Computed values

CaNi4Cu (space group F-43m) by r2SCAN → volume of the unit cell (Z = 4) 316.8 Å³
TlCuThSe3 (space group Cmcm) by r²SCAN+rVV10 → volume of the unit cell (24 atoms) 646.6 Å³
KPuF6 (space group P-31c) by r2SCAN → unit cell volume (Z = 2) 317.9 Å³, volume per atom 19.87 Å³
MgIn2GeO6 (space group P-6m2) by LDA → unit cell volume (Z = 1) 115.1 Å³
Lu6WO12 (space group R-3) by HSE06 → cell volume (hexagonal axes, Z = 3) 733.6 Å³
PdZn7 (space group Fm-3m) by BEEF-vdW → unit cell volume 482.8 Å³, number of atoms in the cell 32
TiTaRu2 (space group Fm-3m) by r2SCAN → conventional cell volume (Z = 4) 242.1 Å³, volume per atom 15.13 Å³
AgTe2I (space group P21) by r²SCAN+rVV10 → conventional cell volume (8 atoms) 271.1 Å³
alpha-BaSnP2O8 by MACE-MPA-0 (machine-learned potential) → unit cell volume (Z = 2) 358.1 Å³
ZnGa2SnN4 (space group Pmn21) by r2SCAN → unit-cell volume (Z = 2) 197.9 Å³, volume per atom 12.37 Å³
Ti3Zn2Ge (space group P4/mmm) by LDA → unit cell volume 86.44 Å³, number of atoms in the cell 6, volume per atom 14.41 Å³
CoBr2 (space group P-3m1) by revPBE+D3 (remark: D3 may have made this false) → volume of the conventional unit cell 69.87 Å³, number of atoms in the cell 3
Pa3NbS4 (space group R-3m) by r2SCAN → cell volume (hexagonal axes, Z = 3) 472.8 Å³, volume per atom 19.70 Å³
KSr2Ta3O10 (space group Amm2) by HSE06 → unit-cell volume 470.4 Å³, number of atoms in the cell 32
AuAg3 (space group P63/mmc) by EAM (force field) → unit cell volume (8 atoms) 135.5 Å³
TiMoN2 (space group P4/mmm) by LDA → volume of the unit cell 37.71 Å³, number of formula units Z 1
BaMnO2S (space group P4/mmm) by RPBE → unit cell volume 82.25 Å³, number of formula units Z 1
LaRuMnSi2 (space group C2) by PBEsol → volume of the unit cell (30 atoms) 508.9 Å³
CrW7(P2O7)8 (space group P-1) by r²SCAN+U → unit-cell volume (Z = 1) 1039 Å³
Rb2Ni2Ta4O13 (space group C2/m) by PBE+U → volume of the conventional unit cell (Z = 2) 604.4 Å³, volume per atom 14.39 Å³
HfNS (space group P-3m1) by r2SCAN → unit cell volume (6 atoms) 93.00 Å³
Ti2TaSi2 (space group P4/mbm) by HSE06 → volume of the conventional unit cell 150.9 Å³, number of atoms in the cell 10
TiTa2NbAl12 (space group Pmmm) by PBE → volume of the unit cell 255.3 Å³, number of formula units Z 1
In4SbAs3 (space group Pm-3m) by HSE06 → volume of the conventional unit cell 194.0 Å³, number of formula units Z 1